Simulation summary

Calculations on SSe$_3$TaW [P-3m1, no. 164] with r²SCAN+D3(BJ)-ATM+SOC yield a volume of the conventional unit cell (Z = 2) of 250.7 Å³ and a volume per atom of 20.89 Å³.
With r²SCAN, we obtain for PPd$_2$Pt$_2$ [Ccc2, no. 37] a volume of the unit cell of 296.2 Å³, a number of atoms in the cell of 20 and a volume per atom of 14.81 Å³.